Computed values

Task: estimate the HSE06 + spin-orbit coupling result for n-type carriers in cubic strontium yttrate (SrY2O4) (No. 227).
Answer: maximum power factor divided by relaxation time at room temperature 2.7 ×10¹⁰ W/(m K² s), maximum power factor divided by relaxation time at 600 K 11 ×10¹⁰ W/(m K² s) and maximum power factor divided by relaxation time at 900 K 25 ×10¹⁰ W/(m K² s)

Q: What does r2SCAN give for tetragonal intermetallic Pd4PtAu3 (No. 139)?
A: The palladium 4d occupation number per atom is 9.3, the occupied Pd 4d band center relative to the Fermi level is -2.26 eV, the platinum 5d occupation number per atom is 9.0, the occupied Pt 5d band center relative to the Fermi level is -2.67 eV, the gold 5d occupation number per atom is 9.7 and the occupied Au 5d band center relative to the Fermi level is -4.04 eV.

Q: What does r2SCAN give for tetragonal ordered Zr0.25Ti0.75Ir (No. 123)?
A: The elastic tensor component C11 is 328 GPa, the elastic tensor component C12 is 183 GPa, the elastic tensor component C13 is 158 GPa, the elastic tensor component C33 is 376 GPa, the elastic tensor component C44 is 83.5 GPa and the elastic tensor component C66 is 121 GPa.

Q: What does MN12-SX give for cubic RbPN2 (No. 227)?
A: The calculated lowest direct bandgap is 4.580 eV.

Task: estimate the r2SCAN result for NaSrCrH6 (F-43m).
Answer: enthalpy of formation -0.39 eV/atom

Q: What does r2SCAN give for tetragonal yttrium titanium rhodium phosphide Y2TiRh4P3 (No. 115)?
A: The interband contribution to ε2 at 0.5 eV is 45, the interband contribution to ε2 at 0.75 eV is 30, the interband contribution to ε2 at 1 eV is 21, the interband contribution to ε2 at 1.25 eV is 17, the interband contribution to ε2 at 1.5 eV is 17 and the interband contribution to ε2 at 2 eV is 16.

Task: estimate the r2SCAN+rVV10 result for monoclinic Ba3As2S8 (No. 14).
Answer: barium 5p occupation number per atom 6.0, centroid of the occupied Ba 5p PDOS (E_VBM = 0) -12.02 eV, arsenic 4s occupation number per atom 1.4, centroid of the occupied As 4s PDOS (E_VBM = 0) -12.84 eV, arsenic 4p occupation number per atom 2.8 and sulfur 3p occupation number per atom 4.8

Task: estimate the r2SCAN result for Bi10Mo3O24 (C2).
Answer: shear modulus 31.5 GPa, modulus of elasticity in tension 80.7 GPa, Poisson's ratio 0.28, crystal density 7.87 g cm⁻³, bulk modulus under hydrostatic loading 61.2 GPa and universal anisotropy factor AU 0.23

Task: estimate the Boltzmann equation in PET-MAD, on a structure that the potential relaxed and DFT didn't result for rhombohedral CaAl4ON4 (No. 160) (temperature: 300).
Answer: orientationally averaged κph at room temperature from the BTE with MLIP force constants 58.82 W/(m·K), largest principal value of the lattice thermal conductivity tensor at room temperature (machine learning interatomic potential, phonon BTE) 73.38 W/(m·K), lattice thermal conductivity along the least conductive direction at room temperature (BTE, machine-learned potential) 29.71 W/(m·K), ratio of κL along the most conductive direction to that along the least conductive at room temperature (Boltzmann transport, ML interatomic potential) 2.47, directionally averaged lattice thermal conductivity κL of the isotopically pure crystal at room temperature from the phonon BTE with an ML potential 59.53 W/(m·K) and average fractional linewidth Γ/ω at room temperature from the phonon BTE with an ML potential 0.40 %

Q: What does r2SCAN give for tetragonal intermetallic Mn3Au4 (No. 139)?
A: The slope of ln(magnetic moment) vs. ln(volume) is 0.41 and the bulk modulus under hydrostatic loading is 116 GPa.

Q: What does PBEsol give for Ta3Te4 (P63/m)?
A: The volume is 25.1 Å3/atom.

Task: estimate the r2SCAN result for a trigonal PbAs2O6(0001) slab (No. 162).
Answer: surface energy per unit area 0.46 J/m^2

Task: estimate the r2SCAN result for RhCo3Ag3Cu (P-4m2) (-1.5% biaxial strain in the (110) plane).
Answer: net magnetic moment μ 0.83 μB/atom

Q: What does r2SCAN+rVV10 give for NaBaBi (P-62m)?
A: The sodium electric field gradient (Vzz) is -0.31 ×10²¹ V/m², the quadrupole asymmetry parameter for sodium is 0.34, the abs(CQ) for Na is 0.784 MHz, the highest-frequency Na NQR line is 0.400 MHz, the barium electric field gradient (Vzz) is 8.76 ×10²¹ V/m² and the quadrupole asymmetry parameter for barium is 0.03.

Task: estimate the r2SCAN+D3(BJ) result for monoclinic BiAsSe (No. 12) (at 0.5 GPa) (remark: without LO-TO splitting).
Answer: highest optical phonon frequency at Γ 223 cm⁻¹

Q: What does N12 give for cubic intermetallic YTiAl4 (No. 216)?
A: The N(E) within ~0.2 eV of EF is 0.521 states/eV per atom.